First-principles data

| Crystal | Space group | Method | Result |
|---|---|---|---|
| orthorhombic SrZrNi$_{10}$ intermetallic | Pmmm, no. 47 | r²SCAN | magnetization 0.29 T; P(E$_{F}$) -53 % |
| tetragonal Mg$_{4}$Ni$_{3}$Sn$_{8}$ intermetallic | P$\bar{4}$m2, no. 115 | r²SCAN | ε′(633 nm) -14; ε$_{2}$ at 633 nm 24 |